Computed values

Hf2Ni3AuAl2 (space group P3m1) / r2SCAN / mean Bader charge (Hf) 1.72 e / mean Bader charge (Ni) -1.56 e / mean Bader charge (Au) -2.05 e / mean Bader charge (Al) 1.65 e